Calculated properties

PET-OMAD-S (machine-learned potential) predicts that beta′-AuZn has a mean coefficient of linear thermal expansion at T = 300 K of 22.98 ppm/K, an average Grüneisen parameter at 300 K of 3.391, a constant-pressure heat capacity (Cp) at 300 K of 52.08 J/(mol K) and a S_298.15 of 94.66 J/(mol K). As measured, it has a linear thermal expansion coefficient of 19.9 10⁻⁶/K (298 K) and a heat capacity of 52.6 J/(mol K) (298 K).